DFT results

Calculations on YHfGa6 in P4/mmm with PET-OMat-S (machine-learned potential) (remark: without LO-TO splitting) yield an ω_max(Γ) of 204 1/cm.
With r2SCAN meta-GGA, we obtain for wittichenite (BiCu₃S₃) a K0 of 43 GPa.
Calculations on Cu3F8 in P21/c with r2SCAN meta-GGA yield a NN Cu–F separation of 1.85 Å.
With r2SCAN meta-GGA, we obtain for SmCo2Si2 in I4/mmm a stiffness coefficient c11 of 279 GPa, a stiffness coefficient c12 of 94.0 GPa, a stiffness coefficient c13 of 99.6 GPa, a stiffness coefficient c33 of 212 GPa, a stiffness coefficient c44 of 125 GPa and a stiffness coefficient c66 of 128 GPa.